| Formula | Symmetry | Functional | Cell volume V (hexagonal axes, Z = 6) [Å³] |
|---|---|---|---|
| ScWN3 | No. 161 | vdW-DF3-opt1 | 343.5 |